Calculations on VAu3 (P4/nmm) with r2SCAN yield a logarithmic derivative of the magnetic moment with respect to volume of 1.62 and an incompressibility K of 131 GPa.
With r2SCAN, we obtain for La8Au2Si (C2/m) a principal EFG component Vzz at the Si site of 2.56 ×10²¹ V/m².
With r2SCAN+U+rVV10, we obtain for MnO2 (P6_3mc) a net magnetic moment μ of 1.0 Bohr magnetons per atom.
With LDA, we obtain for Sn5SiGe6 (P3m1) (-1% biaxial strain in the (0001) plane) an average DOS within approximately ±0.4 eV of the Fermi level of 0.079 states/eV per atom.